With Boltzmann transport in two models of scattering (r2SCAN's bands fitted to HSE06's, with spin-orbit coupling), we obtain for As2 Hg1 [P63/mmc, #194] a two-signed Seebeck coefficient at 600 K of 0.0 μV/K.